First-principles data

r²SCAN gives ZnBAlS$_{4}$ (I$\bar{4}$) a unit-cell volume (14 atoms) of 262.2 Å³ and a volume per atom of 18.73 Å³.
WC gives SrMgF4 (P4/mmm) a unit-cell volume of 77.80 Å³ and a number of formula units Z of 1.
MACE-MPA-0 (machine-learned potential) gives ordered Sr$_{0.5}$Ca$_{0.5}$HfO$_{3}$ (P4/mmm) a unit-cell volume of 140.0 Å³, a number of atoms in the cell of 10 and a volume per atom of 14.00 Å³.
r2SCAN+rVV10+SOC gives Ca$_{2}$RuZn$_{6}$ (P$\bar{3}$m1) a unit-cell volume (9 atoms) of 158.9 Å³.